Simulation summary

SevenNet-0 (machine-learned potential) run on HfZrO4 (space group Pc) finished: conventional cell volume (12 atoms) = 138.0 Å³
DFT (r2SCAN) run on Cr2F5 (space group P-1, No. 2) finished: cell volume (14 atoms) = 194.5 Å³
vdW-DF2 run on SnSc4S7 (space group P-3m1, No. 164) finished: unit cell volume (Z = 1) = 284.4 Å³, volume per atom = 23.70 Å³
PET-OMAD-S (machine-learned potential) run on SnGeS3Se (space group C2/m, No. 12) finished: unit cell volume = 518.4 Å³, number of formula units Z = 4
MACE-MPA-0 (machine-learned potential) run on In3P2Sb (space group I-4m2, No. 119) finished: cell volume V = 354.7 Å³, number of atoms in the cell = 12
r2SCAN+SOC run on CuAlSeS (space group Cm, No. 8) finished: conventional cell volume (Z = 6) = 482.5 Å³
rVV10 run on SiGeS3Se (space group P1, No. 1) (remark: doubtful: it relaxed to a cell whose proportions differ from the given one's by over 8%) finished: unit cell volume = 157.0 Å³, number of formula units Z = 1
HSE06+D3 run on Hf3S5Se (space group Cm, No. 8) finished: cell volume V (Z = 2) = 418.8 Å³, volume per atom = 23.27 Å³
DFT (PBE) run on YIn2N3 (space group P-3m1) finished: cell volume V = 81.60 Å³, number of formula units Z = 1
hybrid DFT (HSE06) run on ZnLuGaSeTe3 (space group P1) finished: volume of the conventional unit cell = 229.4 Å³, number of atoms in the cell = 7
PET-OMAD-S+D3(BJ) (machine-learned potential) run on BiSbTe3 (space group C2/m, No. 12) finished: volume of the conventional unit cell = 612.2 Å³, number of formula units Z = 4
SevenNet-0+D3(BJ) (machine-learned potential) run on C9H7N3OS (space group P-1, No. 2) finished: unit cell volume (42 atoms) = 450.1 Å³
DFT (r2SCAN) run on TaSiC2 (space group P3m1, No. 156) finished: cell volume V = 98.08 Å³, number of formula units Z = 2, volume per atom = 12.26 Å³
DFT (r2SCAN) run on NiCuAl3 (space group P3m1, No. 156) finished: volume of the unit cell (5 atoms) = 69.95 Å³
PET-OMAD-S (machine-learned potential) run on SrZnGa4 (space group P6/mmm, No. 191) finished: unit cell volume (Z = 1) = 119.9 Å³, volume per atom = 19.98 Å³
r2SCAN+D3(BJ) run on CsKRb2Mg4Sb4 (space group I4mm, No. 107) finished: unit cell volume = 802.5 Å³, number of formula units Z = 2, volume per atom = 33.44 Å³
PET-OMat-S (machine-learned potential) run on CuAuO2 (space group R-3m) finished: unit cell volume (hexagonal axes) = 146.2 Å³, number of formula units Z = 3
hybrid DFT (HSE06) run on Ba4SbTe2I (space group P2, No. 3) finished: unit-cell volume (Z = 2) = 713.2 Å³, volume per atom = 44.58 Å³
vdW-DF-cx run on CuTaO3 (space group R-3c, No. 167) finished: unit cell volume (hexagonal axes, 30 atoms) = 330.3 Å³, volume per atom = 11.01 Å³
hybrid DFT (HSE06) run on InBiV2O8 (space group I-4m2, No. 119) finished: unit cell volume = 317.4 Å³, number of atoms in the cell = 24
DFT (r2SCAN) run on Ga6PN2As3 (space group P31m, No. 157) finished: cell volume V (12 atoms) = 216.6 Å³
GAM run on Pb2Ge3C (space group Cm, No. 8) finished: unit-cell volume = 320.8 Å³, number of atoms in the cell = 12, volume per atom = 26.74 Å³
hybrid DFT (HSE06) run on ScYPt2 (space group P4/mmm, No. 123) finished: volume of the conventional unit cell = 77.69 Å³, number of formula units Z = 1
r2SCAN+rVV10 run on RbGeI3 (space group Pna21, No. 33) finished: unit cell volume = 813.0 Å³, number of atoms in the cell = 20
SevenNet-0 (machine-learned potential) run on Hf2SnSe6 (space group Immm) (remark: doubtful: it relaxed to a cell whose proportions differ from the given one's by over 8%) finished: volume of the conventional unit cell (18 atoms) = 437.1 Å³, volume per atom = 24.28 Å³
DFT (PBE) run on Pb4Te3Se (space group Pm-3m, No. 221) finished: volume of the conventional unit cell = 272.8 Å³, number of formula units Z = 1
r2SCAN+U run on KNa2Ni3O6 (space group C2/m, No. 12) finished: unit cell volume = 251.0 Å³, number of atoms in the cell = 24
DFT (r2SCAN) run on Mn4InGaC2 (space group P-6m2, No. 187) finished: volume of the unit cell = 96.88 Å³, number of formula units Z = 1
DFT (r2SCAN) run on Sc4AsSe2 (space group Cmcm) finished: unit cell volume (Z = 4) = 587.4 Å³, volume per atom = 20.98 Å³
SevenNet-l3i5 (machine-learned potential) run on Cu2AgAl3S6 (space group C2) finished: volume of the conventional unit cell = 471.4 Å³, number of atoms in the cell = 24, volume per atom = 19.64 Å³
DFT (r2SCAN) run on antiperovskite Rb3AuO (space group Pm-3m) finished: volume of the unit cell = 166.9 Å³, number of formula units Z = 1
DFT (PBE) run on CdZnS2 (space group R3m, No. 160) finished: unit-cell volume (hexagonal axes) = 277.1 Å³, number of formula units Z = 3